Calculated properties

strontium bismuth niobium oxide SrBi$_{2}$Nb$_{2}$O$_{9}$ [Cmc2$_{1}$], (110) surface, top layer O, then O, Bi and NbO by r2SCAN -> E$_{surf}$ 0.99 J/m²
Ti$_{3}$Ta$_{4}$Nb$_{4}$ intermetallic [C2/m] by r2SCAN -> ε$_{1}$ at 633 nm -5.3, ε″(633 nm) 12
calcium magnesium sulfide CaMgS$_{2}$ [R$\bar{3}$m] by AMSET without the carriers' screening of phonons (r²SCAN's bands fitted to HSE06's, with spin-orbit coupling) -> POP share of the total electron scattering rate at 900 K (pure crystal) 98 %, n-type power factor anisotropy at 900 K (AMSET, best-axis peak over worst-axis value at the same doping) 1.2, AMSET-calculated best-axis power factor (PF) at 900 K, maximized over electron concentration 11.2 μW/(cm K²), electrical conductivity at an electron concentration of 10¹⁹ cm⁻³ and 900 K (AMSET) 13 S/cm, electron mobility at n = 10¹⁹ cm⁻³ and 900 K (AMSET) 8 cm²/(V s)
ZnGa5Al6 [C2/m] by r2SCAN -> average partial charge on zinc by Bader partitioning -0.24 e, average partial charge on gallium by Bader partitioning -0.45 e, average partial charge on aluminum by Bader partitioning 0.42 e
LuPd(110)/SrN$_{6}$(011) by r²SCAN+rVV10 (remark: this method failed a lab check: work of separation) -> work of separation 0.98 J/m²
rubidium copper gold oxide Rb$_{2}$CuAuO$_{4}$ [Amm2] by HSE06 -> energy relative to the composition-weighted average of RbCuO$_{2}$ and RbAuO$_{2}$ in their Cmcm forms 11.36 meV atom⁻¹
Li6NBr3 [Ibca], Pm on Li's site, site 16f at 0.18 0.14 0.69 by r²SCAN with HSE06 band edges -> unpaired electron count excluding 4f shells at charge +2 0.00, unpaired electron count excluding 4f shells at charge +1 1, unpaired electron count excluding 4f shells at charge 0 2, unpaired electron count excluding 4f shells at charge -1 1
AsCu$_{2}$Ge$_{2}$P$_{3}$ [C2], evaluated at temperature T = 600 K by r2SCAN (remark: metallic, and in good metals electrons carry most of the heat; the lattice part leaves out scattering by electrons, so may be too high) -> lattice thermal conductivity along the a axis within a single 100 nm grain 4.4 W/(m K), intragrain lattice thermal conductivity along b for a grain size of 100 nm 3.3 W/(m K), κ$_{L}$ ∥ c (within one 100 nm grain) 4.1 W/(m K)
Ag$_{2}$Gd$_{2}$Se$_{3}$Te [Cm] by r²SCAN+rVV10 shifted to the HSE06 gap -> 589 nm refractive index along an indicatrix axis inclined at 7° to b 3.36, refractive index for 589 nm light polarised at an angle of 27° to the a-axis 3.42, refractive index at 589 nm at 28° to the c axis 3.47
NiSb$_{2}$Se$_{4}$ [C2/m] by r²SCAN+rVV10 -> band center ε_4p − E$_{VBM}$ of occupied Se states -3.18 eV
Zn(0001) in contact with Ti-ended Ti$_{5}$Si$_{3}$(10$\bar{1}$1) by r²SCAN+rVV10 -> interfacial distance 1.62 angstrom
Ba$_{4}$CaCu$_{2}$F$_{28}$V$_{4}$ [C2] by r²SCAN+U -> bulk modulus B 44 GPa
ordered Mg$_{0.5}$Zn$_{0.5}$O [P3m1] by HSE06 -> calculated bandgap 3.53 eV; vs experiment: Mg0.5Zn0.5O (alloy): band gap 4.5 eV (film)
CsUO2(NO3)3 [R-3c] by HSE06 -> calculated minimum direct energy gap 4.95 eV, calculated SOC-corrected band gap 4.66 eV, calculated SOC-corrected minimum direct gap 4.66 eV
B$_{2}$Ga$_{2}$O$_{7}$Sr [Cmcm], evaluated at temperature T = 300 K by r2SCAN -> intragrain lattice thermal conductivity along b for a grain size of 100 nm 2.1 W/(m K), κ$_{L}$ ∥ c (within one 100 nm grain) 2.4 W/(m K)
Nb$_{2}$IrGa$_{3}$ intermetallic [P6$_{3}$/mmc] by r2SCAN -> EFG asymmetry parameter η at the Nb site 0.00, V$_{zz}$ at the Ga nucleus -5.71 ×10²¹ V/m², EFG asymmetry parameter η at the Ga site 0.43
strontium manganese phosphide SrMn$_{2}$P$_{2}$ [P$\bar{3}$m1] by PET-OMat-S (machine-learned potential) -> lowest zone-center optical phonon frequency (negative if imaginary) 128.9 cm⁻¹
platinum germanide Pt$_{2}$Ge [P31m], Zn substituting for Ge (site 1 of 2), substituted fraction x = 1/18 by r2SCAN -> N(E) within ~0.4 eV of E$_{F}$ 0.260 states/eV per atom
InAlSb2 [R3m] by r²SCAN+rVV10 and r²SCAN -> max. longitudinal piezo coefficient e 0.12 C/m², maximum longitudinal piezoelectric coefficient d$_{33}$* 1.7 pC/N, maximum shear piezoelectric charge constant 3.0 pC/N, unsigned hydrostatic piezo coefficient d$_{h}$ 0.1 pC/N, effective g$_{33}$ along the optimum direction 13.8 mV m/N, largest electromechanical coupling k_t² 0.1 %
silver hafnium bromide Ag$_{3}$HfBr$_{8}$ [C222] by r²SCAN+rVV10 -> net spin moment with SOC 0.26 μB per formula unit
ferroelectric LiO$_{3}$Ta [R3c], La substituting for Li, in the growth regime where the defect forms most readily by r²SCAN with HSE06 band edges (remark: further charges may be stable) -> energy of defect formation with the Fermi level at the gap centre -1.45 eV
Sr3Ca12Al [P4/mmm] by r2SCAN -> (ρλ)_max (worst transport axis) 37.4 ×10⁻¹⁶ Ω m²
GeSi$_{4}$Sn [I$\bar{4}$m2] by PBEsol (remark: without LO-TO splitting) -> highest-frequency Γ mode without LO–TO splitting 462 cm⁻¹
scandium selenide Sc$_{3}$Se$_{4}$ [Cmmm] by r2SCAN -> (ρλ)_max (worst transport axis) 28.8 ×10⁻¹⁶ Ω m²
Ti$_{3}$Ru$_{2}$Pd intermetallic [P4/mmm] by r2SCAN -> volume 14.8 Å³ per atom
iron titanium ruthenium oxide FeTiRuO$_{6}$ [P$\bar{3}$1c] by r²SCAN+U -> elastic modulus c$_{11}$ 365 GPa, elastic modulus c$_{12}$ 141 GPa, elastic modulus c$_{13}$ 131 GPa, elastic modulus c$_{33}$ 249 GPa, elastic modulus c$_{44}$ 105 GPa, elastic modulus c$_{15}$ -12.1 GPa
Y5RhAu2 [Pbam] by r2SCAN -> elastic modulus c$_{44}$ 28.4 GPa, elastic modulus c$_{55}$ 29.6 GPa, elastic modulus c$_{66}$ 23.3 GPa
BiSb$_{3}$Te$_{4}$Y$_{8}$ [R$\bar{3}$m] by r²SCAN+rVV10 -> bulk modulus B 65 GPa
H$_{2}$ILa [P$\bar{3}$m1], [11$\bar{2}$0], [0001] shear strain component = +3.6% by HSE06+D3 -> lowest zone-center optical phonon frequency (negative if imaginary) 33.08 cm⁻¹
CFN$_{2}$Y [P2$_{1}$/m], H interstitial defect, in the growth regime where the defect forms most readily by r²SCAN with HSE06 band edges -> defect formation energy of the +1 charge state for E$_{F}$ at the valence band edge -0.54 eV, defect formation energy of the 0 charge state for E$_{F}$ at the valence band edge 2.63 eV, defect formation energy of the -1 charge state for E$_{F}$ at the valence band edge 4.95 eV
potassium copper zirconium sulfide KCuZrS$_{3}$ [Cmcm], evaluated at temperature T = 300 K by r2SCAN -> frequency at which the normalised accumulated lattice thermal conductivity for 100 nm crystallites reaches 50% 69 cm⁻¹, frequency at which the normalised accumulated lattice thermal conductivity for 100 nm crystallites reaches 90% 167 cm⁻¹
YbAuBi intermetallic [P6$_{3}$mc] by r2SCAN -> root-mean-square Fermi velocity 0.32 ×10⁶ m/s, Fermi-level density of states g(E$_{F}$) summed over spin 0.29 per eV per atom, EPC constant λ 0.27, electron-phonon coupling parameter for transport 0.27, median phonon energy weighted by α_tr²F(ω)/ω 5.1 meV, phonon energy ħω below which 50% of the resistivity ρ(77 K) arises 4.8 meV